DFT results

With r2SCAN, we obtain for cubic SrTa$_2$H$_7$ [No. 227] a net magnetic moment of 0.00 μB per formula unit.
Calculations on orthorhombic Ac$_3$GaSi$_3$ [No. 44] with r2SCAN yield a net magnetic moment of 1.02 μB per formula unit.
Calculations on As2O3 [P321] with HSE06+D3 yield a net magnetic moment of 0.00 μB per formula unit.
Calculations on cubic LiMnNiGe [No. 216] with r2SCAN yield a net magnetic moment of 4.0 μB per formula unit.
Calculations on cubic InBi$_3$ [No. 221] with r²SCAN+rVV10 yield a net magnetic moment of 0.00 μB per formula unit.
Calculations on orthorhombic CaNb$_2$O$_4$ [No. 57] with r2SCAN yield a net magnetic moment of 0.00 μB per formula unit.
With HSE06, we obtain for trigonal SrSiTeO$_6$ [No. 149] a net magnetic moment of 0.00 μB per formula unit.
With PBEsol, we obtain for orthorhombic Co$_4$PtFe [No. 25] (remark: another spin order may be lower) a net magnetic moment of 9.65 μB per formula unit.
With r2SCAN, we obtain for hexagonal KNbS$_2$ [No. 194] a net magnetic moment of 0.00 μB per formula unit.
Calculations on Ti3FeCu3NdO12 [R-3, no. 148] with r²SCAN+U (remark: 4f moments left out) yield a net magnetic moment of 2.0 μB per formula unit.
With r2SCAN, we obtain for monoclinic Cu2SiS3 [Cc] a net magnetic moment of 0.00 μB per formula unit.
With r2SCAN, we obtain for chalcopyrite AgAlSe2 [I-42d] a net magnetic moment of 0.00 μB per formula unit.
Calculations on CrOCl [Pmmn] with PBE yield a net magnetic moment of 3.0 μB per formula unit.
With PBEsol, we obtain for hexagonal Na$_2$ZrF$_6$ (disodium hexafluorozirconate) [No. 189] a net magnetic moment of 0.00 μB per formula unit.
Calculations on hexagonal Ni$_3$Zn$_4$ [No. 176] with r2SCAN yield a net magnetic moment of 0.00 μB per formula unit.
Calculations on orthorhombic Y$_2$PdSe [No. 63] with r²SCAN+rVV10 yield a net magnetic moment of 0.00 μB per formula unit.
Calculations on monoclinic Ti$_7$MoS$_{24}$ [No. 8] with r²SCAN+rVV10 yield a net magnetic moment of 0.00 μB per formula unit.
With r²SCAN+rVV10, we obtain for rhombohedral Pb$_2$LuNbO$_6$ [No. 146] a net magnetic moment of 0.00 μB per formula unit.
Calculations on Tl2InPuS4 [P2/m] with r²SCAN+rVV10 yield a net magnetic moment of 0.00 μB per formula unit.
Calculations on orthorhombic DyNiB$_4$ [No. 65] with PBE (remark: 4f moments left out) yield a net magnetic moment of 0.00 μB per formula unit.
With r2SCAN, we obtain for Rb2CeBr4F2 [C2/m] a net magnetic moment of 0.00 μB per formula unit.
Calculations on orthorhombic Hf$_2$ZrSi$_2$Se [No. 59] with r2SCAN yield a net magnetic moment of 0.00 μB per formula unit.
Calculations on monoclinic Cs$_2$Ti$_4$O$_9$ (caesium tetratitanate) [No. 12] with HSE06 yield a net magnetic moment of 0.00 μB per formula unit.
Calculations on tetragonal LaMnAsBi [No. 139] with vdW-DF-C09 yield a net magnetic moment of 0.00 μB per formula unit.
With r²SCAN+U, we obtain for triclinic Mn$_4$Ti$_3$Ge$_5$O$_{20}$ [No. 2] a net magnetic moment of 0.00 μB per formula unit.
With r2SCAN, we obtain for orthorhombic InSn$_2$Te$_2$Se [No. 44] a net magnetic moment of 0.00 μB per formula unit.
Calculations on Mn5Sn6 [Immm] with HSE03 (remark: not the ground state) yield a net magnetic moment of 18.83 μB per formula unit.
Calculations on BaCaAuCl2F3 [Cmme] with r2SCAN yield a net magnetic moment of 0.00 μB per formula unit.
With r2SCAN, we obtain for orthorhombic HfMnIr [No. 74] a net magnetic moment of 0.00 μB per formula unit.
With r²SCAN+rVV10, we obtain for monoclinic La$_3$ThPSe$_5$ [No. 11] a net magnetic moment of 0.00 μB per formula unit.
Calculations on cubic SmIr$_3$B [No. 221] with TM (remark: doubtful: the run may have ended in a false, metastable or unconverged electronic or spin state; another spin order may be lower) yield a net magnetic moment of 5.18 μB per formula unit.
Calculations on MgYCr3O8 [Cm] with PBE+U (remark: another spin order may be lower) yield a net magnetic moment of 6.99 μB per formula unit.